First-principles data

- HfCoSi (space group F-43m): DFT-PBEsol unit-cell volume (12 atoms) 187.0 Å³, volume per atom 15.59 Å³
- ZrRuSi (space group P-62m): DFT-PBEsol volume of the unit cell (9 atoms) 140.2 Å³, volume per atom 15.58 Å³
- D022 MoNi3 (space group I4/mmm): MACE-MPA-0 (machine-learned potential) unit cell volume (8 atoms) 96.09 Å³
- Na2Zn2Se3 (space group C2/c): DFT (r2SCAN) volume of the unit cell (56 atoms) 1302 Å³